{"formula": "ScMnCu4Zn2", "sg": "P4/mmm, #123", "xc": "DFT-r2SCAN", "worst-axis ρ_0λ [×10⁻¹⁶ Ω m²]": 21.3}
{"formula": "Bi3TaO7", "sg": "C222_1, #20", "xc": "DFT-r2SCAN", "refractive index for light polarized along the a axis": 2.432, "refractive index for light polarized along the b axis": 2.482, "refractive index n_c (E ∥ c)": 2.441}
{"formula": "Hf5TaRu6", "sg": "Immm, #71", "case": "neutral ruthenium on the hafnium site (site 2 of 3), 24-atom cell, chemical potentials of the pure elements", "xc": "MACE-MPA-0 (machine-learned potential)", "E_form [eV]": 2.48}
{"formula": "PtPdGe4", "sg": "R-3m, #166", "case": "neutral palladium on the platinum site, 24-atom cell, chemical potentials of the pure elements", "xc": "MACE-MPA-0 (machine-learned potential)", "E_form [eV]": 0.35}
{"formula": "ordered Hg0.25Cd0.75Te", "sg": "I-42m, #121", "case": "tellurium vacancy defect", "xc": "r2SCAN+rVV10 with HSE06 band edges", "remark": "further charges may be stable", "transition level (0/2+) above E_v [eV]": 0.48, "transition level (0/2+) below E_c [eV]": 0.67}
{"formula": "Al2O3-SiO2-Na2O glass (molar ratio 42.6:45:12.4)", "xc": "r2SCAN+rVV10", "remark": "a learned potential made the glass", "harmonic specific heat at 100 K [kJ/(kg K)]": 0.279, "harmonic specific heat at 150 K [kJ/(kg K)]": 0.446, "harmonic specific heat at 200 K [kJ/(kg K)]": 0.586, "harmonic specific heat at 250 K [kJ/(kg K)]": 0.700, "harmonic specific heat at room temperature [kJ/(kg K)]": 0.793, "harmonic specific heat at 400 K [kJ/(kg K)]": 0.925}
{"formula": "amorphous SiO2/largely crystalline HfO2 with a mixed oxide layer of 75% C and 25% Al", "xc": "r2SCAN with HSE06's opening", "remark": "a learned potential made the glass", "theoretical bandgap (slab calculation) [eV]": 4.698}
{"formula": "NaLa2GaS5", "sg": "Cmc21", "xc": "DFT-r2SCAN", "bandgap (r2SCAN, SOC not included) [eV]": 1.66}
{"formula": "Sr2Pd3CuGa4", "sg": "P-4m2", "xc": "DFT-r2SCAN", "magnitude of C_Q(Cu) [MHz]": 18.5, "highest Cu NQR frequency [MHz]": 9.23}
{"formula": "cubic CdSe (110) on top of CdSnP2 (101)", "xc": "r2SCAN+rVV10 with HSE06 band edges", "valence band offset E_v(CdSe) − E_v(CdSnP2) [eV]": -0.26, "conduction band offset E_c(CdSe) − E_c(CdSnP2) [eV]": -0.07}
{"formula": "o-hafnium dioxide", "sg": "Pca2_1, #29", "case": "aluminum-silicon pair (Al_Hf–Si_Hf)", "xc": "DFT-HSE06", "μ_spin(q = 0) [μ_B]": 1, "μ_spin(q = -1) [μ_B]": 0, "μ_spin(q = -3) [μ_B]": 0}
{"formula": "CaLa2ThN4", "sg": "I4/mmm", "xc": "r2SCAN shifted to the HSE06 gap", "theoretical absorption threshold measured from the band-gap energy [eV]": 0.59, "energy at which direct absorption first reaches 10 per micrometre [eV]": 2.23, "absorption coefficient at 589 nm from direct transitions [per μm]": 6.9, "ideal solar conversion efficiency of a 0.5 micron thick PV cell without phonon-assisted absorption [%]": 23.7}
{"formula": "MgAg (100)/AlGaN2 (010) [wurtzite (10-10)]", "xc": "r2SCAN+rVV10", "remark": "this method failed a lab check: work of separation", "work per unit area to separate the interface into two free surfaces [J/m2]": 1.85}
{"formula": "ErPdP", "sg": "Pnma, #62", "xc": "DFT-HSE06", "remark": "4f levels left out", "theoretical band gap [eV]": 0.00}
{"formula": "rocksalt strontium telluride", "sg": "Fm-3m, #225", "case": "native strontium interstitial", "xc": "r2SCAN+rVV10 with HSE06 band edges", "remark": "further charges may be stable", "double donor level (1+/2+) above E_v [eV]": 2.27, "double donor level (1+/2+) below E_c [eV]": 0.18, "donor level (0/1+) above E_v [eV]": 2.40, "donor level (0/1+) below E_c [eV]": 0.05}
{"formula": "La8CoIrAu2", "sg": "P2/m, #10", "xc": "DFT-r2SCAN", "plasma energy [eV]": 2.49, "square root of the mean-square Fermi velocity [×10⁵ m/s]": 2.55, "figure of merit ρ_0λ [×10⁻¹⁶ Ω m²]": 22.3, "minimum plasma energy ħω_p [eV]": 2.14, "maximum Drude plasma frequency [eV]": 2.77, "resistivity scaling figure of merit ρλ for the best axis [×10⁻¹⁶ Ω m²]": 18.5}
{"formula": "gamma-In2Se3", "sg": "P61", "case": "(11-20) surface, ending in Se over Se and In6Se6", "xc": "r2SCAN+rVV10", "energy of filled surface states above the top of the valence band [eV]": 0.22, "direction-averaged surface stress (tensile positive) [N/m]": 0.2}
{"formula": "Fe2W2O9", "sg": "Cmc21", "xc": "r2SCAN+U", "modulus of rigidity (G) [GPa]": 35, "elastic modulus (E) [GPa]": 72}
{"formula": "Mg2CdTeSe2", "sg": "P21", "xc": "DFT-r2SCAN", "low-frequency dielectric constant": 7.9}
{"formula": "Li2PbGeBr6", "sg": "R3", "xc": "r2SCAN shifted to the HSE06 gap with spin–orbit coupling", "energy at which direct absorption first reaches 1 per micrometre [eV]": 3.12, "theoretical absorption threshold measured from the band-gap energy [eV]": 0.03, "energy at which direct absorption first reaches 10 per micrometre [eV]": 3.49, "absorption coefficient at 589 nm from direct transitions [per μm]": 0.00, "ideal solar conversion efficiency of a 0.5 micron thick PV cell without phonon-assisted absorption [%]": 3.1}
{"formula": "MgNi2P2", "sg": "I4/mmm, #139", "xc": "DFT-r2SCAN", "density ρ [g/cm3]": 5.163, "average distance from each atom to its closest neighbor [Å]": 2.345, "cell length a [Å]": 3.813, "cell parameter along the c axis [Å]": 9.011, "average of the 16 shortest interatomic distances from the Mg site [Å]": 2.929}
{"formula": "TiCrMn", "sg": "Imma", "xc": "DFT-r2SCAN", "mean atomic volume [Å³ per atom]": 13.3}
{"formula": "In2Ta3S6", "sg": "R32, #155", "xc": "DFT-r2SCAN", "magnitude of C_Q(S) [MHz]": 3.83, "highest S NQR frequency [MHz]": 2.02}
{"formula": "BaSrTa2N2S4", "sg": "I4mm", "xc": "DFT-HSE06", "theoretical band gap [eV]": 0.72}